Calculated properties

Compound	Functional	Excess volume relative to the pure elements [%]	Formation energy [eV/atom]	Energy relative to competing phases [eV/atom]
CuZn co-doped with Au (1 of 10 Cu sites) and Ga (3 of 10 Zn sites)	r²SCAN	-7.02	-0.1007	0.0330